pseudobrookite-type Ga2TiO5, (011)-oriented surface, outermost layer half a plane of O, subsurface GaTiO, from the bulk band edges by r2SCAN meta-GGA => surface electron affinity 3.9 eV